Computed values

compound; space group; theory; volume [Å³/atom]
PuIn2Bi; P4/mmm; r²SCAN+rVV10; 26.2
Rh2InGe; No. 59; r2SCAN; 17.2
YSc2Ga3N6; No. 164; PET-OMat-S (machine-learned potential); 11.2
SrYAgTeSe2; Cmcm; r²SCAN+rVV10; 27.7